RbAg2SbS4 [P3_221, no. 154] / r2SCAN+D3 / cell volume V (24 atoms): 630.0 Å³
Ta2Ni [Fmmm, no. 69] / DFT-PBEsol / cell volume V: 181.8 Å³ / number of formula units Z: 4 / volume per atom: 15.15 Å³
RbKBe2O3 [Pnma, no. 62] / r2SCAN+rVV10 / cell volume: 415.8 Å³ / number of atoms in the cell: 28
ordered In0.5Ga1.5BP3 [C2, no. 5] / MACE-MPA-0 (machine-learned potential) / cell volume V: 433.6 Å³ / number of atoms in the cell: 24